Computed values

Calculations on CaIrZnSi2 (I-4m2) with DFT (r2SCAN) yield a colour parameter L* of 71, a CIE 1976 a* coordinate of 5, a CIE 1976 b* coordinate of 1 and a metric chroma C*$_{ab}$ of 5.
Calculations on BaPtAgIn (No. 160) with DFT (r2SCAN) yield a colour parameter L* of 76, a CIE 1976 a* coordinate of 4, a CIE 1976 b* coordinate of 13 and a metric chroma C*$_{ab}$ of 13.
With DFT (r2SCAN), we obtain for Zr₆AuTe₂ (P6̄2m) a colour parameter L* of 78, a CIE 1976 a* coordinate of 0.00, a CIE 1976 b* coordinate of 5 and a metric chroma C*$_{ab}$ of 5.
Calculations on Ca$_3$Pd$_3$Al (No. 63) with DFT (r2SCAN) yield a colour parameter L* of 78, a CIE 1976 a* coordinate of 10, a CIE 1976 b* coordinate of 8 and a metric chroma C*$_{ab}$ of 13.
With DFT (r2SCAN), we obtain for BaSr$_2$LaPt (No. 123) a colour parameter L* of 77, a CIE 1976 a* coordinate of -3, a CIE 1976 b* coordinate of 6 and a metric chroma C*$_{ab}$ of 7.
With DFT (r2SCAN), we obtain for Ca$_2$Pt$_2$InGe$_3$ (No. 8) a colour parameter L* of 74, a CIE 1976 a* coordinate of -2, a CIE 1976 b* coordinate of 0.00 and a metric chroma C*$_{ab}$ of 2.
With DFT (r2SCAN), we obtain for Nb$_2$PdAl$_3$ (No. 194) a colour parameter L* of 79, a CIE 1976 a* coordinate of -1, a CIE 1976 b* coordinate of 2 and a metric chroma C*$_{ab}$ of 3.
Calculations on SrY2Zn6 (P6/mmm) with DFT (r2SCAN) yield a colour parameter L* of 81, a CIE 1976 a* coordinate of 1, a CIE 1976 b* coordinate of 23 and a metric chroma C*$_{ab}$ of 23.
With DFT (r2SCAN), we obtain for YRh$_2$Zn$_3$ (No. 63) a colour parameter L* of 79, a CIE 1976 a* coordinate of 0.00, a CIE 1976 b* coordinate of 9 and a metric chroma C*$_{ab}$ of 9.
Calculations on ordered Zr$_{0.5}$Ti$_{0.5}$Ta (No. 216) with DFT (r2SCAN) yield a colour parameter L* of 71, a CIE 1976 a* coordinate of 9, a CIE 1976 b* coordinate of -1 and a metric chroma C*$_{ab}$ of 9.
With DFT (r2SCAN), we obtain for Zr2Pt3Si4 (Cmce) a colour parameter L* of 76, a CIE 1976 a* coordinate of 0.00, a CIE 1976 b* coordinate of 3 and a metric chroma C*$_{ab}$ of 3.
Calculations on antiperovskite Y$_3$AlC with DFT (r2SCAN) yield a colour parameter L* of 74, a CIE 1976 a* coordinate of 1, a CIE 1976 b* coordinate of -9 and a metric chroma C*$_{ab}$ of 9.
Calculations on MgRuP (No. 62) with DFT (r2SCAN) yield a colour parameter L* of 71, a CIE 1976 a* coordinate of 3, a CIE 1976 b* coordinate of -2 and a metric chroma C*$_{ab}$ of 3.
With DFT (r2SCAN), we obtain for Ba2Ag2Al (C2/c) a colour parameter L* of 83, a CIE 1976 a* coordinate of -3, a CIE 1976 b* coordinate of 11 and a metric chroma C*$_{ab}$ of 12.
With DFT (r2SCAN), we obtain for La$_8$Ir$_3$PtAu$_4$ (No. 166) a colour parameter L* of 78, a CIE 1976 a* coordinate of 13, a CIE 1976 b* coordinate of 24 and a metric chroma C*$_{ab}$ of 27.
With DFT (r2SCAN), we obtain for LaAg$_2$In (No. 194) a colour parameter L* of 76, a CIE 1976 a* coordinate of 2, a CIE 1976 b* coordinate of 7 and a metric chroma C*$_{ab}$ of 8.
Calculations on LiGdPt4 (F-43m) with DFT (r2SCAN) yield a colour parameter L* of 83, a CIE 1976 a* coordinate of -2, a CIE 1976 b* coordinate of 9 and a metric chroma C*$_{ab}$ of 9.
Calculations on YPdZn$_2$ (No. 63) with DFT (r2SCAN) yield a colour parameter L* of 81, a CIE 1976 a* coordinate of 4, a CIE 1976 b* coordinate of 4 and a metric chroma C*$_{ab}$ of 6.
With DFT (r2SCAN), we obtain for ScAg3In (Cmcm) a colour parameter L* of 77, a CIE 1976 a* coordinate of 4, a CIE 1976 b* coordinate of 2 and a metric chroma C*$_{ab}$ of 5.
Calculations on La$_6$Mg$_{23}$As (No. 225) with DFT (r2SCAN) yield a colour parameter L* of 86, a CIE 1976 a* coordinate of 0.00, a CIE 1976 b* coordinate of 8 and a metric chroma C*$_{ab}$ of 8.
Calculations on BaZnSn$_3$ (No. 107) with DFT (r2SCAN) yield a colour parameter L* of 81, a CIE 1976 a* coordinate of -3, a CIE 1976 b* coordinate of -1 and a metric chroma C*$_{ab}$ of 3.
With DFT (r2SCAN), we obtain for VCoRhGe (No. 119) a colour parameter L* of 81, a CIE 1976 a* coordinate of -1, a CIE 1976 b* coordinate of -1 and a metric chroma C*$_{ab}$ of 2.
Calculations on SmTe$_2$ (No. 129) with r2SCAN+rVV10 yield a colour parameter L* of 59, a CIE 1976 a* coordinate of 6, a CIE 1976 b* coordinate of -13 and a metric chroma C*$_{ab}$ of 14.
Calculations on LaZrIn$_2$ (No. 123) with DFT (r2SCAN) yield a colour parameter L* of 79, a CIE 1976 a* coordinate of 0.00, a CIE 1976 b* coordinate of 5 and a metric chroma C*$_{ab}$ of 5.